Simulation summary

DFT (r2SCAN) predicts that inverse spinel Mg2SnO4 (No. 74) has a mass that the first step gives off as O2 of 13.8 %.